Simulation summary

With r2SCAN, we obtain for Ca7Pd3 (space group P63mc) a L* value of 84, a CIELAB red-green coordinate a* of -2, a color parameter b* of 17 and a chroma in the CIE L*a*b* colour space of 17.
With r2SCAN, we obtain for tetragonal Nb3In (space group P4/mmm, No. 123) a L* value of 82, a CIELAB red-green coordinate a* of -1, a color parameter b* of 6 and a chroma in the CIE L*a*b* colour space of 6.
Calculations on BaMg2RhIn (space group P4/mmm) with r2SCAN yield a L* value of 72, a CIELAB red-green coordinate a* of -2, a color parameter b* of -5 and a chroma in the CIE L*a*b* colour space of 5.
Calculations on Ca2Pt4InGe3 (space group P-4m2) with r2SCAN yield a L* value of 82, a CIELAB red-green coordinate a* of -3, a color parameter b* of 14 and a chroma in the CIE L*a*b* colour space of 14.
Calculations on L12 CrPt3 with r2SCAN yield a L* value of 85, a CIELAB red-green coordinate a* of -2, a color parameter b* of 6 and a chroma in the CIE L*a*b* colour space of 6.
Calculations on monoclinic Pd3Au7 (space group C2/m, No. 12) with r2SCAN yield a L* value of 80, a CIELAB red-green coordinate a* of 2, a color parameter b* of 3 and a chroma in the CIE L*a*b* colour space of 4.
Calculations on LaY2Ga6 (space group P6/mmm) with r2SCAN yield a L* value of 74, a CIELAB red-green coordinate a* of 6, a color parameter b* of 5 and a chroma in the CIE L*a*b* colour space of 8.
Calculations on hexagonal Sr5Rh3 (space group P6_3/mcm, No. 193) with r2SCAN yield a L* value of 73, a CIELAB red-green coordinate a* of 0.00, a color parameter b* of -1 and a chroma in the CIE L*a*b* colour space of 1.